Simulation summary

| Crystal | Space group | Theory | Remark | Result |
|---|---|---|---|---|
| CoHgC4N4Se3S | P1 | MACE-MPA-0 (machine-learned potential) | - | volume of the conventional unit cell (14 atoms) 328.4 Å³ |
| SrZn₂Ge₂ | #129 | PET-OMat-S (machine-learned potential) | - | unit cell volume 209.3 Å³; number of formula units Z 2 |
| Ag2CdSiS4 | Pmn21 | DFT (r2SCAN) | - | cell volume V 356.0 Å³; number of formula units Z 2 |
| UPd₂Sn | #139 | DFT (r2SCAN) | - | conventional cell volume (8 atoms) 160.7 Å³ |
| Li₃In₂ | #166 | DFT (PBEsol) | - | conventional cell volume (hexagonal axes) 276.0 Å³; number of atoms in the cell 15 |
| Co₂LiSn | #225 | DFT (r2SCAN) | - | cell volume (16 atoms) 202.9 Å³ |
| Nd₇Pt₃ | #186 | DFT (r2SCAN) | - | volume of the unit cell (Z = 2) 579.4 Å³ |
| BaSrMgIrO₆ | #216 | DFT (r2SCAN) | - | cell volume V (Z = 4) 509.2 Å³ |
| Ti2MnIr2PdGa2 | P-4m2 | DFT (PBEsol) | - | volume of the unit cell 109.9 Å³; number of atoms in the cell 8 |
| CaZr5N6 | C2/m | DFT (r2SCAN) | - | cell volume V 295.5 Å³; number of formula units Z 2; volume per atom 12.31 Å³ |
| Th3Si2 | P4/mbm | revPBE | - | unit cell volume (10 atoms) 259.1 Å³ |
| trirutile ZnTa₂O₆ | - | DFT (PBEsol) | - | cell volume V (18 atoms) 206.5 Å³ |
| AuCu₄Mg₃Zn | #42 | DFT (r2SCAN) | - | unit cell volume (36 atoms) 529.1 Å³ |
| Ag2TiF8 | P-1 | r2SCAN+U | - | conventional cell volume 191.0 Å³; number of formula units Z 1 |
| CuPt-ordered InAlP2 | R3m | GFN1-xTB (tight binding) | - | unit-cell volume (hexagonal axes, 12 atoms) 285.5 Å³ |
| LuScNb2O8 | Cm | DFT (PBEsol) | - | unit-cell volume 338.8 Å³; number of formula units Z 2 |
| Cs₂Ca₅ClF₁₁ | #65 | DFT (r2SCAN) | - | unit cell volume (76 atoms) 1328 Å³ |
| GaPOTeSe₂ | #1 | DFT (PBEsol) | - | unit-cell volume (Z = 1) 148.2 Å³ |
| Lu₂Ni₂Pb | #71 | DFT (r2SCAN) | - | volume of the conventional unit cell (Z = 2) 192.7 Å³ |
| Li5NCl2 | Immm | DFT (PBEsol) | - | conventional cell volume (Z = 2) 241.3 Å³ |
| YAuIn5 | P4/mmm | DFT (PBEsol) | - | unit cell volume 166.3 Å³; number of atoms in the cell 7 |
| Y₃O₄At | #123 | hybrid DFT (HSE06) | - | volume of the conventional unit cell 147.1 Å³; number of atoms in the cell 8 |
| K2FeO2F4 | C2/m | DFT (r2SCAN) | doubtful: two programs disagree under PBEsol | cell volume V 246.4 Å³; number of atoms in the cell 18 |
| AgAlO₂ | #194 | DFT (PBEsol) | - | unit-cell volume (Z = 2) 87.65 Å³ |